1. AgCuPO4(102) surface (No. 61), outermost layer AgO, subsurface a half layer of O, a half layer of O, P, Cu, PO and 2 O: r²SCAN sphere-integrated magnetisation of the outermost copper atoms 0.59 μ_B